Sc5SeS4 [R-3m, No. 166]
functional: r2SCAN meta-GGA
C_V at 50 K: 48 J/(mol K)
C_V at 100 K: 129 J/(mol K)
C_V at 200 K: 203 J/(mol K)
C_V at 298 K: 226 J/(mol K)
C_V at 600 K: 243 J/(mol K)
C_V at 1000 K: 247 J/(mol K)

Ba4TeSeS2 [P2/m, No. 10]
functional: r2SCAN+rVV10
C_V at 50 K: 99.2 J/(mol K)
C_V at 100 K: 160.8 J/(mol K)
C_V at 200 K: 188.0 J/(mol K)
C_V at 298 K: 194.4 J/(mol K)
C_V at 600 K: 198.4 J/(mol K)
C_V at 1000 K: 199.2 J/(mol K)

ZrF4 [P-1]
functional: r2SCAN meta-GGA
C_V at 50 K: 15.0 J/(mol K)
C_V at 100 K: 44.5 J/(mol K)
C_V at 200 K: 84.5 J/(mol K)
C_V at 298 K: 102.0 J/(mol K)
C_V at 600 K: 118.0 J/(mol K)
C_V at 1000 K: 122.5 J/(mol K)
experiment: ZrF4 (β, monoclinic, C2/c): heat capacity = 24.79 cal/(mol K) (single crystal, 298.15 K)

TlAlF4 [C2/c, No. 15]
functional: r2SCAN meta-GGA
C_V at 50 K: 34.8 J/(mol K)
C_V at 100 K: 63.6 J/(mol K)
C_V at 200 K: 102.6 J/(mol K)
C_V at 298 K: 122.4 J/(mol K)
C_V at 600 K: 141.6 J/(mol K)
C_V at 1000 K: 146.4 J/(mol K)

ZnFeAlO4 [Imma]
functional: r2SCAN+U
C_V at 50 K: 10.5 J/(mol K)
C_V at 100 K: 39.2 J/(mol K)
C_V at 200 K: 94.5 J/(mol K)
C_V at 298 K: 126.7 J/(mol K)
C_V at 600 K: 160.3 J/(mol K)
C_V at 1000 K: 169.4 J/(mol K)

NaOsO3 [Pnma]
functional: r2SCAN meta-GGA
C_V at 50 K: 12.0 J/(mol K)
C_V at 100 K: 41.5 J/(mol K)
C_V at 200 K: 79.5 J/(mol K)
C_V at 298 K: 97.5 J/(mol K)
C_V at 600 K: 116.0 J/(mol K)
C_V at 1000 K: 121.5 J/(mol K)

Ba2NdAlO5 [P21]
functional: r2SCAN meta-GGA
C_V at 50 K: 52.2 J/(mol K)
C_V at 100 K: 103.5 J/(mol K)
C_V at 200 K: 157.5 J/(mol K)
C_V at 298 K: 183.6 J/(mol K)
C_V at 600 K: 211.5 J/(mol K)
C_V at 1000 K: 219.6 J/(mol K)

SiSeS [Ima2, No. 46]
functional: r2SCAN+rVV10
C_V at 50 K: 21.0 J/(mol K)
C_V at 100 K: 36.0 J/(mol K)
C_V at 200 K: 54.6 J/(mol K)
C_V at 298 K: 63.3 J/(mol K)
C_V at 600 K: 71.4 J/(mol K)
C_V at 1000 K: 73.5 J/(mol K)

La4Cu4O4Se3S [P4mm]
functional: r2SCAN meta-GGA
C_V at 50 K: 131 J/(mol K)
C_V at 100 K: 242 J/(mol K)
C_V at 200 K: 333 J/(mol K)
C_V at 298 K: 365 J/(mol K)
C_V at 600 K: 389 J/(mol K)
C_V at 1000 K: 395 J/(mol K)

Ta3B4 [Immm]
functional: r2SCAN meta-GGA
C_V at 50 K: 16.1 J/(mol K)
C_V at 100 K: 49.7 J/(mol K)
C_V at 200 K: 92.4 J/(mol K)
C_V at 298 K: 122.5 J/(mol K)
C_V at 600 K: 157.5 J/(mol K)
C_V at 1000 K: 168.0 J/(mol K)

Cs2NaC6N9 [P63/m]
functional: r2SCAN meta-GGA
C_V at 50 K: 121 J/(mol K)
C_V at 100 K: 194 J/(mol K)
C_V at 200 K: 263 J/(mol K)
C_V at 298 K: 302 J/(mol K)
C_V at 600 K: 367 J/(mol K)
C_V at 1000 K: 405 J/(mol K)

Al2O3 [C2/m, No. 12]
functional: r2SCAN meta-GGA
C_V at 50 K: 5.5 J/(mol K)
C_V at 100 K: 21.0 J/(mol K)
C_V at 200 K: 55.0 J/(mol K)
C_V at 298 K: 79.5 J/(mol K)
C_V at 600 K: 109.5 J/(mol K)
C_V at 1000 K: 118.5 J/(mol K)
experiment: Al2O3 (sapphire, R-3c): heat capacity = 77 J/(mol K) (298 K)

K2MnP2S6 [P21/c, No. 14]
functional: r2SCAN+rVV10
C_V at 50 K: 84 J/(mol K)
C_V at 100 K: 152 J/(mol K)
C_V at 200 K: 213 J/(mol K)
C_V at 298 K: 240 J/(mol K)
C_V at 600 K: 264 J/(mol K)
C_V at 1000 K: 271 J/(mol K)

Mn2CoAl [F-43m, No. 216]
functional: r2SCAN meta-GGA
C_V at 50 K: 10.8 J/(mol K)
C_V at 100 K: 43.6 J/(mol K)
C_V at 200 K: 77.6 J/(mol K)
C_V at 298 K: 88.8 J/(mol K)
C_V at 600 K: 96.8 J/(mol K)
C_V at 1000 K: 98.8 J/(mol K)

Ba3Mn2S6 [I4/mmm, No. 139]
functional: r2SCAN+rVV10
C_V at 50 K: 88 J/(mol K)
C_V at 100 K: 179 J/(mol K)
C_V at 200 K: 242 J/(mol K)
C_V at 298 K: 258 J/(mol K)
C_V at 600 K: 271 J/(mol K)
C_V at 1000 K: 273 J/(mol K)

Sr2FeO3Br [P4/nmm, No. 129]
functional: r2SCAN+U+rVV10
C_V at 50 K: 36.4 J/(mol K)
C_V at 100 K: 84.0 J/(mol K)
C_V at 200 K: 130.9 J/(mol K)
C_V at 298 K: 150.5 J/(mol K)
C_V at 600 K: 167.3 J/(mol K)
C_V at 1000 K: 172.2 J/(mol K)

YVS3 [Pnma, No. 62]
functional: r2SCAN meta-GGA
C_V at 50 K: 23.0 J/(mol K)
C_V at 100 K: 62.5 J/(mol K)
C_V at 200 K: 101.0 J/(mol K)
C_V at 298 K: 113.0 J/(mol K)
C_V at 600 K: 121.5 J/(mol K)
C_V at 1000 K: 123.5 J/(mol K)

La3CuO6 [P2/m]
functional: r2SCAN meta-GGA
C_V at 50 K: 38 J/(mol K)
C_V at 100 K: 97 J/(mol K)
C_V at 200 K: 172 J/(mol K)
C_V at 298 K: 206 J/(mol K)
C_V at 600 K: 237 J/(mol K)
C_V at 1000 K: 245 J/(mol K)

X2-Sc2SiO5 [C2/c]
functional: r2SCAN meta-GGA
C_V at 50 K: 12.8 J/(mol K)
C_V at 100 K: 48.8 J/(mol K)
C_V at 200 K: 105.6 J/(mol K)
C_V at 298 K: 138.4 J/(mol K)
C_V at 600 K: 177.6 J/(mol K)
C_V at 1000 K: 191.2 J/(mol K)

GaAl3N4 [Cm, No. 8]
functional: r2SCAN meta-GGA
C_V at 50 K: 5.6 J/(mol K)
C_V at 100 K: 29.6 J/(mol K)
C_V at 200 K: 83.2 J/(mol K)
C_V at 298 K: 124.0 J/(mol K)
C_V at 600 K: 174.4 J/(mol K)
C_V at 1000 K: 189.6 J/(mol K)

Sc3ZrO6 [P21/m, No. 11]
functional: r2SCAN meta-GGA
C_V at 50 K: 13 J/(mol K)
C_V at 100 K: 59 J/(mol K)
C_V at 200 K: 146 J/(mol K)
C_V at 298 K: 191 J/(mol K)
C_V at 600 K: 232 J/(mol K)
C_V at 1000 K: 243 J/(mol K)

Bi2AlCrO6 [R3, No. 146]
functional: r2SCAN+U
C_V at 50 K: 36 J/(mol K)
C_V at 100 K: 79 J/(mol K)
C_V at 200 K: 154 J/(mol K)
C_V at 298 K: 194 J/(mol K)
C_V at 600 K: 233 J/(mol K)
C_V at 1000 K: 243 J/(mol K)

KDyS2 [R-3m, No. 166]
functional: r2SCAN+rVV10
C_V at 50 K: 26.8 J/(mol K)
C_V at 100 K: 61.2 J/(mol K)
C_V at 200 K: 86.4 J/(mol K)
C_V at 298 K: 93.2 J/(mol K)
C_V at 600 K: 98.0 J/(mol K)
C_V at 1000 K: 99.2 J/(mol K)

MgAs2Te4 [R-3m, No. 166]
functional: r2SCAN+rVV10
C_V at 50 K: 86.1 J/(mol K)
C_V at 100 K: 138.6 J/(mol K)
C_V at 200 K: 163.8 J/(mol K)
C_V at 298 K: 169.4 J/(mol K)
C_V at 600 K: 173.6 J/(mol K)
C_V at 1000 K: 174.3 J/(mol K)

NiIrTeO6 [P-31c]
functional: r2SCAN+U
C_V at 50 K: 21.6 J/(mol K)
C_V at 100 K: 62.1 J/(mol K)
C_V at 200 K: 128.7 J/(mol K)
C_V at 298 K: 167.4 J/(mol K)
C_V at 600 K: 207.0 J/(mol K)
C_V at 1000 K: 217.8 J/(mol K)

CaCuIn2 [Cmcm, No. 63]
functional: r2SCAN meta-GGA
C_V at 50 K: 42.8 J/(mol K)
C_V at 100 K: 76.8 J/(mol K)
C_V at 200 K: 92.8 J/(mol K)
C_V at 298 K: 96.8 J/(mol K)
C_V at 600 K: 98.8 J/(mol K)
C_V at 1000 K: 99.6 J/(mol K)

Na2BaTiO4 [I-42m]
functional: r2SCAN meta-GGA
C_V at 50 K: 36.8 J/(mol K)
C_V at 100 K: 83.2 J/(mol K)
C_V at 200 K: 136.8 J/(mol K)
C_V at 298 K: 162.4 J/(mol K)
C_V at 600 K: 188.0 J/(mol K)
C_V at 1000 K: 195.2 J/(mol K)

Cu2CdSiSe2S2 [Fmm2, No. 42]
functional: r2SCAN meta-GGA
C_V at 50 K: 62.4 J/(mol K)
C_V at 100 K: 116.8 J/(mol K)
C_V at 200 K: 164.8 J/(mol K)
C_V at 298 K: 181.6 J/(mol K)
C_V at 600 K: 194.4 J/(mol K)
C_V at 1000 K: 197.6 J/(mol K)

M'-LuTaO4
functional: r2SCAN meta-GGA
C_V at 50 K: 21.0 J/(mol K)
C_V at 100 K: 50.4 J/(mol K)
C_V at 200 K: 90.6 J/(mol K)
C_V at 298 K: 113.4 J/(mol K)
C_V at 600 K: 138.0 J/(mol K)
C_V at 1000 K: 145.2 J/(mol K)

W3MoS8 [P-6m2, No. 187]
functional: r2SCAN+rVV10
C_V at 50 K: 36 J/(mol K)
C_V at 100 K: 103 J/(mol K)
C_V at 200 K: 208 J/(mol K)
C_V at 298 K: 251 J/(mol K)
C_V at 600 K: 286 J/(mol K)
C_V at 1000 K: 294 J/(mol K)

Co2Si(P2O7)2 [C2/c, No. 15]
functional: r2SCAN+U
C_V at 50 K: 46 J/(mol K)
C_V at 100 K: 132 J/(mol K)
C_V at 200 K: 252 J/(mol K)
C_V at 298 K: 328 J/(mol K)
C_V at 600 K: 443 J/(mol K)
C_V at 1000 K: 489 J/(mol K)

Sr3P2 [Ia-3]
functional: r2SCAN+rVV10
C_V at 50 K: 43.5 J/(mol K)
C_V at 100 K: 85.0 J/(mol K)
C_V at 200 K: 111.5 J/(mol K)
C_V at 298 K: 118.5 J/(mol K)
C_V at 600 K: 123.0 J/(mol K)
C_V at 1000 K: 124.0 J/(mol K)